DFT results

Q: What does hybrid DFT (HSE06) give for a-Al0.57Si0.35Ti0.08O1.715 (remark: a learned potential made the glass)?
A: The computed band gap (tail states included) is 4.810 eV.

Q: What does DFT (r2SCAN) give for the Cd2 Pr1(10-10) surface (P6/mmm, No. 191) (8.8 Å film)?
A: The workfunction is 4.2 eV.